compound & symmetry & system & theory & result \\
\hline
MnPtAl & P63/mmc & (10-11) surface, ending in Mn over Al and, on the other side, ending in Al over Pt & r2SCAN & average surface energy 1.77 J/m2; mean surface stress (f$_{xx}$ + f$_{yy}$)/2 (tension positive) 1.7 N/m \\
rhombohedral magnesium selenide & R3m & (10$\bar{1}$4) facet, Se-terminated, with Mg beneath and, on the other side, Mg-terminated, with Se beneath & r2SCAN+rVV10 & average surface energy 0.72 J/m2; energy of occupied surface states above the valence band maximum 0.52 eV; mean surface stress (f$_{xx}$ + f$_{yy}$)/2 (tension positive) 0.1 N/m \\
orthorhombic Hg$_{2}$MgSe$_{3}$ & Imm2 & (132) facet, Hg2MgSe3-terminated, with Hg2MgSe3 beneath & r2SCAN+rVV10 & average surface energy 0.40 J/m2; mean surface stress (f$_{xx}$ + f$_{yy}$)/2 (tension positive) 0.3 N/m \\
monoclinic ZnPtPd & Pm & (100) facet, terminated by a half-occupied layer of Pd, with Zn and Pd beneath and, on the other side, terminated by a half-occupied layer of Pd, with Zn and Pt beneath & r2SCAN & average surface energy 1.58 J/m2; mean surface stress (f$_{xx}$ + f$_{yy}$)/2 (tension positive) 1.3 N/m \\
tetragonal ordered BeSn$_{0.5}$Si$_{0.5}$P$_{2}$ & I$\bar{4}$ & (101) facet, terminated by a half-occupied layer of Be, with P and Sn beneath and, on the other side, terminated by a half-occupied layer of Be, with P beneath & r2SCAN & average surface energy 1.21 J/m2; mean surface stress (f$_{xx}$ + f$_{yy}$)/2 (tension positive) 1.2 N/m \\
rhombohedral Ni$_{4}$MgO$_{8}$ & R$\bar{3}$m & (01$\bar{1}$2) facet, O-terminated, with Ni$_{2}$O$_{2}$ beneath and, on the other side, terminated by 2 O, with MgNi$_{2}$ beneath & r2SCAN+U & average surface energy 1.09 J/m2; energy of occupied surface states above the valence band maximum 0.27 eV; energy of the lowest unoccupied surface state below the CBM 0.28 eV; mean surface stress (f$_{xx}$ + f$_{yy}$)/2 (tension positive) 1.7 N/m \\
rhombohedral SrSc$_{3}$B$_{4}$O$_{12}$ & R32 & (10$\bar{1}$1) facet, O-terminated, with O and B beneath and, on the other side, O-terminated, with O and Sc beneath & r2SCAN & average surface energy 0.70 J/m2; mean surface stress (f$_{xx}$ + f$_{yy}$)/2 (tension positive) 1.3 N/m \\
ZrFe6Ge4 & R-3m & (10-11) surface, ending in Zr over Fe and, on the other side, ending in Fe over Ge & r2SCAN & average surface energy 1.64 J/m2; mean surface stress (f$_{xx}$ + f$_{yy}$)/2 (tension positive) 1.9 N/m \\
Sb2AsSe & Cm & (100) surface, ending in Sb over Se and, on the other side, ending in Sb over As & r2SCAN+rVV10 & average surface energy 0.31 J/m2; cleavage energy 38.5 meV Å⁻²; mean surface stress (f$_{xx}$ + f$_{yy}$)/2 (tension positive) -0.2 N/m \\
Bi4Sb3Te & Pm & (10-1) surface, ending in 2 Bi over SbTe and, on the other side, ending in BiSb2 over Bi & r2SCAN+rVV10 & average surface energy 0.43 J/m2; mean surface stress (f$_{xx}$ + f$_{yy}$)/2 (tension positive) 0.1 N/m \\
trigonal Ta$_{6}$Mg$_{3}$O$_{11}$ & P$\bar{3}$m1 & (01$\bar{1}$1) facet, Mg-terminated, with Ta beneath and, on the other side, Ta$_{4}$O$_{5}$-terminated, with Mg beneath & r2SCAN & average surface energy 1.82 J/m2; mean surface stress (f$_{xx}$ + f$_{yy}$)/2 (tension positive) 0.7 N/m \\
tetragonal Zn$_{12}$Er & I4/mmm & (110) facet, terminated by 2 Zn, with 2 Zn and 2 Zn beneath and, on the other side, terminated by 2 Zn, with 2 Zn and ErZn$_{2}$ beneath & r2SCAN & average surface energy 1.33 J/m2; mean surface stress (f$_{xx}$ + f$_{yy}$)/2 (tension positive) 1.9 N/m \\
rhombohedral Zr$_{7}$Cs$_{3}$BCl$_{20}$ & R$\bar{3}$c & (0001) facet, terminated by 5 Cl (out of ZrCl$_{12}$), with 3 Zr, Cs$_{3}$BCl$_{6}$, Cl, 3 Zr and ZrCl$_{12}$ beneath and, on the other side, Cl-terminated, with ZrCl$_{7}$ (out of ZrCl$_{12}$) and 3 Zr beneath & r2SCAN+rVV10 & average surface energy 0.37 J/m2; energy of occupied surface states above the valence band maximum 0.25 eV; mean surface stress (f$_{xx}$ + f$_{yy}$)/2 (tension positive) 0.1 N/m \\
CrFeCoGe & Imm2 & (011) surface, ending in half a plane of Fe over Ge and, on the other side, ending in half a plane of Fe over Cr & r2SCAN & average surface energy 2.13 J/m2; mean surface stress (f$_{xx}$ + f$_{yy}$)/2 (tension positive) 1.7 N/m \\
tetragonal tin monophosphide & - & (001) facet, P-terminated, with Sn beneath and, on the other side, Sn-terminated, with P beneath & r2SCAN & average surface energy 0.66 J/m2; mean surface stress (f$_{xx}$ + f$_{yy}$)/2 (tension positive) -1.9 N/m \\
triclinic Zr$_{3}$Gd$_{4}$O$_{12}$ & P1 & (21$\bar{3}$) facet, Gd$_{4}$Zr$_{3}$O$_{9}$-terminated, with 3 O beneath and, on the other side, terminated by 3 O, with Gd$_{4}$Zr$_{3}$O$_{9}$ beneath & r2SCAN & average surface energy 1.28 J/m2; energy of occupied surface states above the valence band maximum 0.40 eV; mean surface stress (f$_{xx}$ + f$_{yy}$)/2 (tension positive) 1.0 N/m \\